First-principles data

r2SCAN+rVV10 predicts that SrSnP2O8 (C2/m, no. 12) has a volume of the unit cell of 313.4 Å³, a number of formula units Z of 2 and a volume per atom of 13.06 Å³. PBEsol gives Au2HPSe4 (P1, no. 1) a volume of the unit cell (8 atoms) of 182.8 Å³.